| crystal | space group | functional | result |
|---|---|---|---|
| Ag2Ba | P6/mmm | DFT (r2SCAN) | interband imaginary permittivity ε″ at 0.5 eV 25; interband imaginary permittivity ε″ at 0.75 eV 27; interband imaginary permittivity ε″ at 1 eV 16; interband imaginary permittivity ε″ at 1.25 eV 17; interband imaginary permittivity ε″ at 1.5 eV 23; interband imaginary permittivity ε″ at 2 eV 11 |
| Au2IrSc4 | R-3m | DFT (r2SCAN) | interband imaginary permittivity ε″ at 3 eV 8.4; interband imaginary permittivity ε″ at 5 eV 6.6 |
| C2GaNNb4 | P-6m2 | DFT (r2SCAN) | interband imaginary permittivity ε″ at 0.5 eV 61; interband imaginary permittivity ε″ at 0.75 eV 43; interband imaginary permittivity ε″ at 1 eV 21; interband imaginary permittivity ε″ at 1.25 eV 19; interband imaginary permittivity ε″ at 1.5 eV 15; interband imaginary permittivity ε″ at 2 eV 20 |
| Ca2MgPd5Ga2 | P4/mbm | DFT (r2SCAN) | interband imaginary permittivity ε″ at 3 eV 5.7; interband imaginary permittivity ε″ at 5 eV 5.8 |
| NiRu2Sc4Sn | R-3m | DFT (r2SCAN) | interband imaginary permittivity ε″ at 0.5 eV 68; interband imaginary permittivity ε″ at 0.75 eV 65; interband imaginary permittivity ε″ at 1 eV 43; interband imaginary permittivity ε″ at 1.25 eV 23; interband imaginary permittivity ε″ at 1.5 eV 15; interband imaginary permittivity ε″ at 2 eV 11 |
| CoCr3Ti2 | R-3m | DFT (r2SCAN) | interband imaginary permittivity ε″ at 3 eV 21; interband imaginary permittivity ε″ at 5 eV 9.9 |
| Co3La2P4Ru | P-4m2 | DFT (r2SCAN) | interband imaginary permittivity ε″ at 3 eV 12; interband imaginary permittivity ε″ at 5 eV 9.8 |
| CuScSi2 | Cmcm | DFT (r2SCAN) | interband imaginary permittivity ε″ at 3 eV 15; interband imaginary permittivity ε″ at 5 eV 9.2 |
| As5SbSn4 | I4/mmm | DFT (r2SCAN) | interband imaginary permittivity ε″ at 0.5 eV 32; interband imaginary permittivity ε″ at 0.75 eV 19; interband imaginary permittivity ε″ at 1 eV 17; interband imaginary permittivity ε″ at 1.25 eV 26; interband imaginary permittivity ε″ at 1.5 eV 40; interband imaginary permittivity ε″ at 2 eV 39 |
| In2LaSr | P4/mmm | DFT (r2SCAN) | interband imaginary permittivity ε″ at 3 eV 7.3; interband imaginary permittivity ε″ at 5 eV 3.3 |
| AgAu3Si | Amm2 | DFT (r2SCAN) | interband imaginary permittivity ε″ at 0.5 eV 98; interband imaginary permittivity ε″ at 0.75 eV 87; interband imaginary permittivity ε″ at 1 eV 53; interband imaginary permittivity ε″ at 1.25 eV 35; interband imaginary permittivity ε″ at 1.5 eV 25; interband imaginary permittivity ε″ at 2 eV 18 |
| Cu4MgY | F-43m | DFT (r2SCAN) | interband imaginary permittivity ε″ at 3 eV 11; interband imaginary permittivity ε″ at 5 eV 6.0 |